Calculated properties

the zirconium niobium carbide ZrNbC<sub>2</sub> (P-3m1) was studied in r2SCAN, where its net spin moment equals 0.00 μB/atom.
A (110) slab of Ag-In compound Ag<sub>13</sub>In<sub>2</sub> (P-1) (thickness t = 7.8 Å) was studied in TM, where its work function Φ equals 4.22 eV.
the cesium chromium telluride CsCrTe<sub>2</sub> (R3m) (under an applied pressure of 1 GPa) was studied in MN15, where its largest single-site spin moment (m<sub>max</sub>) equals 3.693 Bohr magnetons.
Sr2NdCu2GaO7 (Ima2) was studied in r2SCAN+U, where its abs(C<sub>Q</sub>) for Cu equals 60.0 MHz, its highest nuclear quadrupole resonance frequency of copper equals 30.0 MHz, its electric field gradient V<sub>zz</sub> at Ga equals -9.14 ×10²¹ V/m², its Ga quadrupolar asymmetry parameter η<sub>Q</sub> equals 0.13, its abs(C<sub>Q</sub>) for Ga equals 37.8 MHz and its highest nuclear quadrupole resonance frequency of gallium equals 19.0 MHz.
A Rh antisite on the La site in LaRhO<sub>3</sub> (lanthanum rhodate) (Pnma) (growth conditions giving the lowest defect formation energy) was studied in r2SCAN with HSE06 band edges, where its E<sub>f</sub>(q = +1, E<sub>F</sub> = E<sub>VBM</sub>) equals 2.77 eV, its E<sub>f</sub>(q = 0, E<sub>F</sub> = E<sub>VBM</sub>) equals 1.81 eV, its E<sub>f</sub>(q = -1, E<sub>F</sub> = E<sub>VBM</sub>) equals 3.38 eV and its E<sub>f</sub>(q = -2, E<sub>F</sub> = E<sub>VBM</sub>) equals 5.69 eV.
Within r2SCAN+rVV10, SrScSb (I4/mmm) (remark: metallic, and in good metals electrons carry most of the heat) is found to have a K/μ of 1.59, a v<sub>l</sub> of 4.36 km s⁻¹, a transverse wave speed c<sub>T</sub> of 2.55 km s⁻¹, a mean sound speed of 2.82 km s⁻¹, a Θ<sub>D</sub> of 270 K and a lower limit of lattice thermal conductivity of 0.54 W/m-K.
the strontium zirconium nitride SrZr<sub>4</sub>N<sub>6</sub> (Cmcm) was studied in r2SCAN, where its heat of formation equals -1.76 eV atom⁻¹.
Within HSE06, La3Ga2CrO9 (P-3m1) is found to have a computed band gap E<sub>g</sub> of 3.68 eV.
the gallium selenide GaSe<sub>2</sub> (P-1) was studied in r2SCAN, where its clamped-ion dielectric permittivity ε(∞) equals 6.67.
the Y-Pt-Au-Ga compound Y<sub>2</sub>PtAu<sub>3</sub>Ga<sub>4</sub> (P-4m2) was studied in r2SCAN, where its heat of formation equals -0.74 eV atom⁻¹.
Ge4STe3 (R3m) (+1% biaxial strain in the (0001) plane, other dimensions held) was studied in HSE06, where its computed band gap E<sub>g</sub> equals 0.47 eV.
Within PBEsol, SrCaI2Br2 (P-1) is found to have a lowest zone-center optical phonon frequency (negative if imaginary) of 37.12 cm^-1, a ⟨ε<sub>∞</sub>⟩ of 3.888 and a mean long-wavelength refractive index of 1.972.